{"formula": "Tl₂Rb₃I₅", "sg": "C2/m, No. 12", "case": "tellurium dopant on an iodine site (Te_I), Wyckoff position 2c at (0, 0, 0.5)", "xc": "hybrid DFT (HSE06)", "transition level above valence band (+1/0) [eV]": 0.68, "transition level below conduction band (+1/0) [eV]": 3.13, "transition level above valence band (0/-1) [eV]": 1.21, "transition level below conduction band (0/-1) [eV]": 2.60}
{"formula": "ZnCaGeO₄", "sg": "Cmcm, No. 63", "xc": "DFT (r2SCAN)", "hole mass (along a) [m_e]": 1.3, "hole mass (along c) [m_e]": 4.0}
{"formula": "InAu₂Gd₂", "sg": "P4/mbm, No. 127", "xc": "hybrid DFT (HSE06)", "volume [Å³/atom]": 24.3}
{"formula": "GaRu₄Ti₃", "sg": "R3̄m, No. 166", "xc": "DFT (r2SCAN)", "interband ε2 (3 eV)": 30, "interband ε2 (5 eV)": 14}
{"formula": "Ni₃ScB₂", "sg": "P6/mmm, No. 191", "xc": "vdW-DF2", "volume [Å³/atom]": 11.2}
{"formula": "C2/c strontium germanate (111̄) grown on P3₁21 selenium(101̄0)", "xc": "r2SCAN+rVV10", "work of separation [J/m²]": 0.26, "shortest distance across [Å]": 2.55, "interface dipole [eV]": 0.11}
{"formula": "In₃Tl₂CsF₁₂", "sg": "R3̄m, No. 166", "xc": "hybrid DFT (HSE06)", "calculated least direct gap [eV]": 5.29, "calculated band gap with spin-orbit coupling [eV]": 5.25, "calculated least direct gap with spin-orbit coupling [eV]": 5.25}
{"formula": "SnAlSr₂", "sg": "P2₁/m, No. 11", "xc": "DFT (r2SCAN)", "resistivity times mean free path along worst axis [×10⁻¹⁶ Ω m²]": 90.2}
{"formula": "Ga₇Co₅La", "sg": "Imm2, No. 44", "xc": "DFT (r2SCAN)", "volume [Å³/atom]": 14.6}
{"formula": "Sb2Se2S", "sg": "R3m", "xc": "r2SCAN+rVV10", "remark": "without LO-TO splitting", "highest zone-center phonon [cm-1]": 258}
{"formula": "Ni₂CoSc₈", "sg": "C2/m, No. 12", "xc": "DFT (r2SCAN)", "elongation of the equilibrium shape": 1.05, "flatness of the equilibrium shape": 1.01, "share of the equilibrium shape on its main form of face [%]": 21, "mean surface energy of the equilibrium shape [J/m²]": 1.393, "formation energy of a 5 nm particle [eV per atom]": -0.026, "sphericity of the equilibrium shape": 0.95}
{"formula": "C₁₃H₁₇NO", "sg": "P2₁, No. 4", "xc": "r2SCAN+SOC", "valence spin splitting [meV]": 0.00, "conduction spin splitting [meV]": 0.00}
{"formula": "FeMnSi₈", "sg": "Cmmm, No. 65", "xc": "DFT (r2SCAN)", "mean distance from Mn to its 8 nearest neighbours [Å]": 2.327}
{"formula": "Ga₂GeTe", "sg": "I4̄2d, No. 122", "xc": "DD-r2SCANH", "calculated smallest direct gap [eV]": 1.002}
{"formula": "Ga₂Pd₈Se", "sg": "C2/m, No. 12", "xc": "DFT (r2SCAN)", "nearest neighbours (Pd–Ga) [Å]": 2.44, "nearest neighbours (Pd–Se) [Å]": 2.51}
{"formula": "CdPbSe₂", "sg": "P3m1, No. 156", "xc": "r2SCAN+rVV10", "electron effective mass [m_e]": 0.37}